First-principles data

Calculations on KLi₂CeBr₆ (space group R3) with r²SCAN+U yield an occupation n_3p per K atom of 6.0, an occupied K 3p band center relative to the valence band maximum of -12.80 eV, an occupation n_5d per Ce atom of 1.6, an occupation n_4f per Ce atom of 1.2, an occupied Ce 4f band center relative to the valence band maximum of -0.12 eV and an occupation n_4p per Br atom of 5.6.
With r2SCAN, we obtain for CaZn2 (space group P63/mmc) an occupation n_3d per Zn atom of 10 and a centroid of the occupied Zn 3d PDOS (EF = 0) of -7.32 eV.
With r2SCAN, we obtain for CaBi₇Ti₆O₂₄ (space group P1) an occupation n_2p per O atom of 4.9 and an occupied O 2p band center relative to the valence band maximum of -2.80 eV.
Calculations on Sc₃ZrAs₄ (space group Cmmm) with r2SCAN yield an occupation n_3d per Sc atom of 1.8, a centroid of the occupied Sc 3d PDOS (EF = 0) of -2.98 eV, an occupation n_4d per Zr atom of 2.9, an occupation n_4s per As atom of 1.6, a centroid of the occupied As 4s PDOS (EF = 0) of -11.35 eV and an occupation n_4p per As atom of 4.0.
Calculations on Li4Sr3As2P2 (space group Immm) with r2SCAN yield an occupation n_4s per As atom of 1.7, an occupied As 4s band center relative to the valence band maximum of -9.87 eV, an occupation n_4p per As atom of 5.0, an occupied As 4p band center relative to the valence band maximum of -1.78 eV, an occupation n_3p per P atom of 4.4 and an occupied P 3p band center relative to the valence band maximum of -2.65 eV.
Calculations on Pt₂GeSi (space group Pmc2₁) with r2SCAN yield an occupation n_3p per Si atom of 2.7 and a centroid of the occupied Si 3p PDOS (EF = 0) of -5.02 eV.
Calculations on Tl₆TaCl₁₂ (space group R3̄) with r²SCAN+rVV10 yield an occupation n_6s per Tl atom of 1.9, a centroid of the occupied Tl 6s PDOS (EF = 0) of -3.18 eV, an occupation n_6p per Tl atom of 0.8, an occupation n_5d per Ta atom of 3.3, an occupation n_3p per Cl atom of 5.3 and a centroid of the occupied Cl 3p PDOS (EF = 0) of -2.46 eV.
With r²SCAN+U+rVV10, we obtain for CuAu2InO6 (space group C2/c) an occupation n_3d per Cu atom of 9.1, an occupied Cu 3d band center relative to the valence band maximum of -4.03 eV, an occupation n_5d per Au atom of 8.7, an occupied Au 5d band center relative to the valence band maximum of -4.00 eV, an occupation n_5s per In atom of 0.6 and an occupied In 5s band center relative to the valence band maximum of -4.77 eV.
Calculations on PrMg (space group Pm-3m) with r2SCAN yield an occupation n_5d per Pr atom of 2.7 and a centroid of the occupied Pr 5d PDOS (EF = 0) of -1.07 eV.
With r²SCAN+rVV10, we obtain for K₂Sc₂Bi₂S (space group I4/mmm) an occupation n_6p per Bi atom of 4.2, a centroid of the occupied Bi 6p PDOS (EF = 0) of -1.64 eV, an occupation n_3p per S atom of 4.8 and a centroid of the occupied S 3p PDOS (EF = 0) of -4.77 eV.
With r2SCAN, we obtain for HfTi2Ni3PdAs4 (space group Pm) an occupation n_4d per Pd atom of 9.1, a centroid of the occupied Pd 4d PDOS (EF = 0) of -4.18 eV, an occupation n_4s per As atom of 1.6, a centroid of the occupied As 4s PDOS (EF = 0) of -12.32 eV, an occupation n_4p per As atom of 3.8 and a centroid of the occupied As 4p PDOS (EF = 0) of -4.50 eV.
Calculations on GdY2Mg3Pd2Ag (space group Amm2) with r2SCAN yield an occupation n_4d per Pd atom of 9.4, a centroid of the occupied Pd 4d PDOS (EF = 0) of -3.37 eV, an occupation n_4d per Ag atom of 9.8 and a centroid of the occupied Ag 4d PDOS (EF = 0) of -5.59 eV.
Calculations on Hf₃Zr₃PtBi₂ (space group P6̄2m) with r2SCAN yield an occupation n_6s per Bi atom of 1.5, a centroid of the occupied Bi 6s PDOS (EF = 0) of -11.91 eV, an occupation n_6p per Bi atom of 3.6 and a centroid of the occupied Bi 6p PDOS (EF = 0) of -3.69 eV.
Calculations on Pt₃Cu₄ (space group R3̄) with r2SCAN yield an occupation n_5d per Pt atom of 9.2, a centroid of the occupied Pt 5d PDOS (EF = 0) of -2.88 eV, an occupation n_3d per Cu atom of 9.7 and a centroid of the occupied Cu 3d PDOS (EF = 0) of -2.30 eV.
Calculations on ScPt₉Ga₂ (space group P4/mmm) with r2SCAN yield an occupation n_4p per Ga atom of 2.1 and a centroid of the occupied Ga 4p PDOS (EF = 0) of -5.00 eV.
Calculations on Heusler DyAg₂In with r2SCAN yield an occupation n_5d per Dy atom of 2.4, a centroid of the occupied Dy 5d PDOS (EF = 0) of -2.37 eV, an occupation n_4d per Ag atom of 9.7, a centroid of the occupied Ag 4d PDOS (EF = 0) of -5.24 eV, an occupation n_5s per In atom of 1.2 and a centroid of the occupied In 5s PDOS (EF = 0) of -6.01 eV.
With r2SCAN, we obtain for PaVO₅ (space group C2/c) an occupation n_6d per Pa atom of 1.5, an occupied Pa 6d band center relative to the valence band maximum of -2.94 eV, an occupation n_5f per Pa atom of 1.5, an occupied Pa 5f band center relative to the valence band maximum of -1.79 eV, an occupation n_3d per V atom of 2.9 and an occupied V 3d band center relative to the valence band maximum of -3.20 eV.
With r2SCAN, we obtain for FeRh₄Ir₄ (space group I4/mmm) an occupation n_3d per Fe atom of 6.5, a centroid of the occupied Fe 3d PDOS (EF = 0) of -3.56 eV, an occupation n_4d per Rh atom of 8.2, a centroid of the occupied Rh 4d PDOS (EF = 0) of -3.16 eV, an occupation n_5d per Ir atom of 7.8 and a centroid of the occupied Ir 5d PDOS (EF = 0) of -3.80 eV.
Calculations on 1T-TiSeS (space group P3m1) with r²SCAN+rVV10 yield an occupation n_3d per Ti atom of 2.6, a centroid of the occupied Ti 3d PDOS (EF = 0) of -3.29 eV, an occupation n_4p per Se atom of 4.4, a centroid of the occupied Se 4p PDOS (EF = 0) of -2.88 eV, an occupation n_3p per S atom of 4.6 and a centroid of the occupied S 3p PDOS (EF = 0) of -3.49 eV.
With r²SCAN+rVV10, we obtain for FeAgSb₆ (space group C2/m) an occupation n_3d per Fe atom of 7.1, a centroid of the occupied Fe 3d PDOS (EF = 0) of -1.72 eV, an occupation n_4d per Ag atom of 9.7, a centroid of the occupied Ag 4d PDOS (EF = 0) of -5.78 eV, an occupation n_5s per Sb atom of 1.7 and a centroid of the occupied Sb 5s PDOS (EF = 0) of -9.50 eV.
Calculations on Sc4Pt2CuAu (space group R-3m) with r2SCAN yield an occupation n_5d per Au atom of 9.6 and a centroid of the occupied Au 5d PDOS (EF = 0) of -5.45 eV.
Calculations on AuAlSn (space group P4/nmm) with r2SCAN yield an occupation n_5d per Au atom of 9.5, a centroid of the occupied Au 5d PDOS (EF = 0) of -6.06 eV, an occupation n_3p per Al atom of 2.1, a centroid of the occupied Al 3p PDOS (EF = 0) of -4.31 eV, an occupation n_5s per Sn atom of 1.5 and a centroid of the occupied Sn 5s PDOS (EF = 0) of -7.32 eV.
With r2SCAN, we obtain for InHfS₂ (space group R3̄m) an occupation n_5s per In atom of 1.5, a centroid of the occupied In 5s PDOS (EF = 0) of -4.36 eV, an occupation n_5p per In atom of 1.4, a centroid of the occupied In 5p PDOS (EF = 0) of -3.11 eV, an occupation n_5d per Hf atom of 2.8 and an occupation n_3p per S atom of 4.6.
Calculations on YScNi₂Si₄ (space group Amm2) with r2SCAN yield an occupation n_4d per Y atom of 2.3, a centroid of the occupied Y 4d PDOS (EF = 0) of -3.05 eV, an occupation n_3d per Sc atom of 1.9, a centroid of the occupied Sc 3d PDOS (EF = 0) of -2.26 eV, an occupation n_3d per Ni atom of 8.9 and a centroid of the occupied Ni 3d PDOS (EF = 0) of -2.77 eV.